DFT results

r²SCAN+rVV10 predicts that C12H9FN2O (Cc, no. 9) has an energy above hull of 257 meV/atom, a cohesive energy of 5.24 eV/atom and a density of 1.47 g/cm³. r2SCAN meta-GGA predicts that Al5As3Se3 (Pmm2, no. 25) has an energy above hull of 6 meV/atom, a cohesive energy of 3.90 eV/atom and a density of 3.74 g/cm³. r²SCAN+rVV10 gives CsTl2AtF2 (P2_1/m, no. 11) an energy above hull of 4 meV/atom, a density of 7.14 g/cm³ and a formation energy with spin-orbit coupling of -1.715 eV/atom. r2SCAN meta-GGA predicts that Ce2H2TeSe (P-3m1, no. 164) has an energy above hull of 10 meV/atom, a cohesive energy of 4.42 eV/atom and a density of 6.56 g/cm³. r2SCAN meta-GGA gives AgAuP3 (C2/m, no. 12) an energy above hull of 7 meV/atom, a cohesive energy of 3.40 eV/atom, a density of 6.76 g/cm³ and a formation energy with spin-orbit coupling of -0.103 eV/atom. r2SCAN meta-GGA predicts that GaAl2N3 (Cm, no. 8) has an energy above hull of 6 meV/atom, a cohesive energy of 5.36 eV/atom and a density of 4.27 g/cm³. r2SCAN meta-GGA predicts that scheelite-type yttrium orthovanadate (I4_1/a, no. 88) has an energy above hull of 24 meV/atom, a cohesive energy of 6.63 eV/atom and a density of 4.78 g/cm³. When YVO4 (I41/amd) is measured, the density is 4.22 g/cm³ (298 K). r²SCAN+rVV10 predicts that SrAgTeI (R-3m, no. 166) has an energy above hull of 21 meV/atom, a cohesive energy of 3.52 eV/atom, a density of 5.36 g/cm³ and a formation energy with spin-orbit coupling of -1.236 eV/atom. r²SCAN+rVV10 predicts that NaPbBiS3 (P2_1/m, no. 11) has an energy above hull of 12 meV/atom, a cohesive energy of 3.48 eV/atom, a density of 6.04 g/cm³ and a formation energy with spin-orbit coupling of -0.711 eV/atom. r2SCAN meta-GGA gives K2HAsO4·6H2O (Cc) an energy above hull of 0.0 meV/atom, a cohesive energy of 3.69 eV/atom and a density of 2.00 g/cm³. r2SCAN meta-GGA gives Ba3(BO3)As (P6_3/mmc, no. 194) an energy above hull of 0.0 meV/atom, a cohesive energy of 5.50 eV/atom and a density of 4.91 g/cm³. r²SCAN+rVV10 predicts that Cs2MnVSe4 (Fddd, no. 70) has an energy above hull of 21 meV/atom, a cohesive energy of 3.81 eV/atom and a density of 4.32 g/cm³. r²SCAN+rVV10 predicts that CdSb2 (Pna2_1, no. 33) has an energy above hull of 38 meV/atom, a cohesive energy of 2.32 eV/atom, a density of 5.58 g/cm³ and a formation energy with spin-orbit coupling of -0.016 eV/atom. r²SCAN+rVV10 gives C2H12Cl4N4O2OsS2 (P-4, no. 81) an energy above hull of 126 meV/atom, a cohesive energy of 3.85 eV/atom, a density of 2.69 g/cm³ and a formation energy with spin-orbit coupling of -0.581 eV/atom. r2SCAN meta-GGA predicts that Li2PbSiSeS3 (Cm, no. 8) has an energy above hull of 24 meV/atom, a cohesive energy of 3.80 eV/atom, a density of 4.16 g/cm³ and a formation energy with spin-orbit coupling of -1.017 eV/atom. r2SCAN meta-GGA gives arsenopyrite-type RuSbTe (P2_1/c, no. 14) an energy above hull of 18 meV/atom, a cohesive energy of 4.06 eV/atom, a density of 8.70 g/cm³ and a formation energy with spin-orbit coupling of -0.353 eV/atom. Experimentally, it has a density of 8.87 g/cm³ (arsenopyrite type, 298 K, X-ray density). r2SCAN meta-GGA predicts that Rb5IO6 (C2/m) has an energy above hull of 0.0 meV/atom, a cohesive energy of 3.13 eV/atom, a density of 4.57 g/cm³ and a formation energy with spin-orbit coupling of -1.287 eV/atom. r²SCAN+rVV10 gives Tl3Sc2UTe6 (C2/m) an energy above hull of 10 meV/atom, a cohesive energy of 4.03 eV/atom, a density of 7.23 g/cm³ and a formation energy with spin-orbit coupling of -0.943 eV/atom. r²SCAN+rVV10 gives TlSb3S5 (P2_1/c, no. 14) an energy above hull of 0.0 meV/atom, a cohesive energy of 3.27 eV/atom, a density of 5.22 g/cm³ and a formation energy with spin-orbit coupling of -0.341 eV/atom. r²SCAN+U predicts that Ti2O3 (Immm) has an energy above hull of 0.0 meV/atom and a density of 4.23 g/cm³. In experiments on Ti2O3 (R-3c), the density is 4.56 g/cm³. r²SCAN+rVV10 gives C16H19CrS2 (P-1, no. 2) an energy above hull of 120 meV/atom, a cohesive energy of 4.79 eV/atom and a density of 1.51 g/cm³. r²SCAN+rVV10 predicts that Sn3WO6 (C2/c) has an energy above hull of 35 meV/atom, a cohesive energy of 5.39 eV/atom, a density of 6.50 g/cm³ and a formation energy with spin-orbit coupling of -1.783 eV/atom. r2SCAN meta-GGA predicts that Na2Ti(PO4)2 (P-3, no. 147) has an energy above hull of 16 meV/atom, a cohesive energy of 5.44 eV/atom and a density of 2.78 g/cm³. r²SCAN+rVV10 predicts that C10H24GaN3 (P-1, no. 2) has an energy above hull of 160 meV/atom, a cohesive energy of 4.07 eV/atom and a density of 1.41 g/cm³.